Within r²SCAN, Ag2CdSiSe2S2 (Fmm2, orthorhombic) (remark: signs depend on the cell's orientation) is found to have a second-harmonic coefficient (d32) of 16.8 pm/V, a second-harmonic coefficient (d31) of -7.84 pm/V and a second-harmonic coefficient (d33) of 2.34 pm/V.
Within r²SCAN, Al2CTe (I-42d, tetragonal) (remark: signs depend on the cell's orientation) is found to have a second-harmonic coefficient (d14) of -22.1 pm/V.
Within r²SCAN, Al7BN8 (Cm) (remark: signs depend on the cell's orientation) is found to have a second-harmonic coefficient (d11) of 3.29 pm/V, a second-harmonic coefficient (d33) of 0.51 pm/V, a second-harmonic coefficient (d12) of -0.25 pm/V, a second-harmonic coefficient (d32) of -0.09 pm/V, a second-harmonic coefficient (d31) of 0.05 pm/V and a second-harmonic coefficient (d13) of 0.01 pm/V.
AgC2N3 (P3_121, trigonal) was studied in r²SCAN (remark: signs depend on the cell's orientation), where its second-harmonic coefficient (d11) equals 0.21 pm/V.
Mg2CdZnSe4 (I-42m, tetragonal) was studied in r²SCAN (remark: signs depend on the cell's orientation), where its second-harmonic coefficient (d14) equals -10.7 pm/V.
CsPbF3 (R3c, rhombohedral) was studied in r²SCAN (remark: signs depend on the cell's orientation), where its second-harmonic coefficient (d33) equals 1.68 pm/V, its second-harmonic coefficient (d31) equals 0.38 pm/V and its second-harmonic coefficient (d22) equals -0.30 pm/V.
BaZnGeSe4 (Ama2, orthorhombic) was studied in r²SCAN (remark: signs depend on the cell's orientation), where its second-harmonic coefficient (d32) equals -27.5 pm/V, its second-harmonic coefficient (d31) equals 26.5 pm/V and its second-harmonic coefficient (d33) equals -0.70 pm/V.
Within r²SCAN, MgHg2CdS4 (I-42m, tetragonal) (remark: signs depend on the cell's orientation) is found to have a second-harmonic coefficient (d14) of 27.1 pm/V.
Within r²SCAN, Li3SbS3 (Pna2_1, orthorhombic) (remark: signs depend on the cell's orientation) is found to have a second-harmonic coefficient (d33) of 3.88 pm/V, a second-harmonic coefficient (d32) of 2.00 pm/V and a second-harmonic coefficient (d31) of 0.02 pm/V.
Within r²SCAN, K3LiP2O7 (C222_1, orthorhombic) (remark: signs depend on the cell's orientation) is found to have a second-harmonic coefficient (d14) of 0.04 pm/V.